compound & symmetry & method & 400–700 nm absorption cross section per volume of a sphere in water in the small-particle limit [μm²/μm³] & 700–1350 nm absorption cross section per volume of a sphere in water in the small-particle limit [μm²/μm³] \\
\hline
AuSbS & P2₁3, No. 198 & r²SCAN & 18 & 5.9 \\